Calculations on interstitial H in BaAlNbO5 (space group C2/c) with r2SCAN with HSE06 band edges yield a zero-phonon energy for hole capture at a centre of charge 0 of 3.78 eV, a reorganisation energy λ for hole capture by a centre of charge 0 of 0.99 eV, a mean energy of the phonons coupled to hole capture by a centre of charge 0 of 85 meV, a S (Huang–Rhys, lower bound) for h⁺ capture at q = 0 of 11.6, a classical NMP hole-capture barrier (initial charge state 0) of 1.97 eV and an emission peak energy for radiative hole capture in charge state 0 of 2.79 eV.
With r2SCAN with HSE06 band edges, we obtain for Si on the Al site (Si_{Al}) in SnAl4O7 (space group Pmn2_1, no. 31) (site 4b at 0.12 0.17 0) a zero-phonon energy for hole capture at a centre of charge 0 of 3.85 eV, a reorganisation energy λ for hole capture by a centre of charge 0 of 1.09 eV, a mean energy of the phonons coupled to hole capture by a centre of charge 0 of 55 meV, a S (Huang–Rhys, lower bound) for h⁺ capture at q = 0 of 19.7, a classical NMP hole-capture barrier (initial charge state 0) of 1.75 eV and an emission peak energy for radiative hole capture in charge state 0 of 2.76 eV.